Computed values

[r2SCAN meta-GGA] Sc3Zn5 (I4/mmm): average interband ε₂ between 800 and 2500 nm = 39
[r2SCAN meta-GGA] B4RhZr (Pbam): average interband ε₂ between 800 and 2500 nm = 39
[r2SCAN meta-GGA] Ir2NbNi4Ta (Amm2): average interband ε₂ between 800 and 2500 nm = 42
[r2SCAN meta-GGA] Ag2MnPd5 (I4/mmm): average interband ε₂ between 800 and 2500 nm = 33
[r2SCAN meta-GGA] WMo3 (Immm): average interband ε₂ between 800 and 2500 nm = 20
[r2SCAN meta-GGA] Rh4PtGa5 (P4/mmm): average interband ε₂ between 800 and 2500 nm = 29
[r2SCAN meta-GGA] Au5CuMg2 (Pbam): average interband ε₂ between 800 and 2500 nm = 29
[r2SCAN meta-GGA] AuHf3Pt2Zn3 (P-62m): average interband ε₂ between 800 and 2500 nm = 28
[r2SCAN meta-GGA] Zr2RuIr3Si4 (P-4m2): average interband ε₂ between 800 and 2500 nm = 28
[r2SCAN meta-GGA] Bi2SbZr4 (I-42d): average interband ε₂ between 800 and 2500 nm = 36
[r2SCAN meta-GGA] CGeSc2Y (P4/mmm): average interband ε₂ between 800 and 2500 nm = 12
[r2SCAN meta-GGA] HfSi4Zr (Amm2): average interband ε₂ between 800 and 2500 nm = 27
[r2SCAN meta-GGA] Sr2Pt2Si (C2/c): average interband ε₂ between 800 and 2500 nm = 23
[r2SCAN+rVV10] AsBa2Sb2Sn2 (C2/m): average interband ε₂ between 800 and 2500 nm = 13
[r2SCAN meta-GGA] GaRu2Ti (P4/mmm): average interband ε₂ between 800 and 2500 nm = 13
[r2SCAN meta-GGA] Ag3Au4Mn (I4/mmm): average interband ε₂ between 800 and 2500 nm = 22